DFT results

DFT (r2SCAN) predicts that NbOsSb in F-43m, no. 216 has a softest optical mode frequency at q = 0 (negative if unstable) of 190.7 cm^-1, an orientation-averaged phonon thermal conductivity at room temperature of 26.00 W/mK and a directionally averaged lattice thermal conductivity at room temperature without isotope scattering of 26.44 W/mK.
DFT (r2SCAN) predicts that Gd2Mn2Si5Ge in Amm2, no. 38 has a softest optical mode frequency at q = 0 (negative if unstable) of 85.61 cm^-1.
DFT (r2SCAN) predicts that TiAgB in Cmcm, no. 63 (+2.4% equibiaxial strain in (100)) has a softest optical mode frequency at q = 0 (negative if unstable) of 135.8 cm^-1.
DFT-PBEsol gives KGaSi in P63/mmc, no. 194 a softest optical mode frequency at q = 0 (negative if unstable) of 43.05 cm^-1, an orientation-averaged phonon thermal conductivity at room temperature of 7.286 W/mK, a κph(300 K) perpendicular to the c axis of 9.958 W/mK, a c-axis lattice thermal conductivity at room temperature of 1.942 W/mK and a directionally averaged lattice thermal conductivity at room temperature without isotope scattering of 7.637 W/mK.
SevenNet-l3i5+D3(BJ) (machine-learned potential) predicts that Zn2Sc3AlO8 in R-3m, no. 166 has a softest optical mode frequency at q = 0 (negative if unstable) of 114.5 cm^-1.
DFT-PBEsol predicts that Li2InGaS4 in I-4, no. 82 has a softest optical mode frequency at q = 0 (negative if unstable) of 94.92 cm^-1, a mean high-frequency relative permittivity of 5.091, a direction-averaged n(0) of 2.256 and a birefringence (ne − no) of 0.073.
DFT-PBEsol predicts that Rb2CuAuC4 in Pmmm, no. 47 has a softest optical mode frequency at q = 0 (negative if unstable) of 24.50 cm^-1.
DFT (r2SCAN) predicts that ditantalum silicide (Ta2Si) in I4/mcm, no. 140 (+2.4% [100] uniaxial strain) has a softest optical mode frequency at q = 0 (negative if unstable) of 114.0 cm^-1.
DFT (r2SCAN) gives ordered Mg0.4Cd0.6S in R-3m, no. 166 (in the unit cell of Mg2Pb3S5) a softest optical mode frequency at q = 0 (negative if unstable) of -82.46 cm^-1.
DFT (r2SCAN) gives beta-moly disilicide in P6222, no. 180 (+2.4% (10-10) biaxial strain, out-of-plane dimension fixed) a softest optical mode frequency at q = 0 (negative if unstable) of 194.4 cm^-1.
DFT-PBEsol gives AlCo2Ni in P4/mmm a softest optical mode frequency at q = 0 (negative if unstable) of 187.8 cm^-1.
DFT (r2SCAN) predicts that ordered GaP0.2As0.8 in I-4m2, no. 119 (+1.6% (001) biaxial strain, out-of-plane dimension fixed) has a softest optical mode frequency at q = 0 (negative if unstable) of 65.04 cm^-1.
DFT (r2SCAN) gives Hg4S2SeTe in I-42m a softest optical mode frequency at q = 0 (negative if unstable) of 15.03 cm^-1.
DFT (r2SCAN) gives Ca4Nb2O9 in P63/m a softest optical mode frequency at q = 0 (negative if unstable) of -75.22 cm^-1, a mean high-frequency relative permittivity of 3.639, a direction-averaged n(0) of 1.908 and a birefringence (ne − no) of -0.129.
CAM-B3LYP+SOC predicts that CsAgPo in P4/nmm, no. 129 (+3% (001) biaxial strain, out-of-plane dimension fixed) has a softest optical mode frequency at q = 0 (negative if unstable) of 25.53 cm^-1.
hybrid DFT (HSE06) predicts that CaAuAl4Ge2 in R-3m has a softest optical mode frequency at q = 0 (negative if unstable) of 68.02 cm^-1.
hybrid DFT (HSE06) gives chalcopyrite magnesium germanium diarsenide a softest optical mode frequency at q = 0 (negative if unstable) of 76.49 cm^-1.
hybrid DFT (HSE06) predicts that InB5P6 in R3 has a softest optical mode frequency at q = 0 (negative if unstable) of 132.3 cm^-1.
PET-MAD-S 1.6 (machine-learned potential) gives SrSc2In3 in P4/mmm, no. 123 a softest optical mode frequency at q = 0 (negative if unstable) of 67.44 cm^-1.
hybrid DFT (HSE06) gives ScCoFeGe2 in I-4m2 (-2.25% biaxial strain in the (001) plane, other dimensions held) a softest optical mode frequency at q = 0 (negative if unstable) of 152.9 cm^-1.
GAM predicts that barium dioxide (BaO2) in Cmcm, no. 63 (-2.4% [010] uniaxial strain) has a softest optical mode frequency at q = 0 (negative if unstable) of 90.78 cm^-1, a mean high-frequency relative permittivity of 3.027 and a direction-averaged n(0) of 1.740. In the lab, unstrained BaO2 (I4/mmm) shows a refractive index of 1.775 (at 589 nm, middle principal value).
DFT-PBEsol gives Cd2Hg2ZnSe5 in R3m, no. 160 (+2.4% (10-10) biaxial strain, out-of-plane dimension fixed) a softest optical mode frequency at q = 0 (negative if unstable) of 22.03 cm^-1.
DFT (LDA) gives Pt2CuAl in I4/mmm, no. 139 a softest optical mode frequency at q = 0 (negative if unstable) of 96.10 cm^-1.
HSE12s gives Co2VSi2 in I4/mmm, no. 139 a softest optical mode frequency at q = 0 (negative if unstable) of 127.8 cm^-1.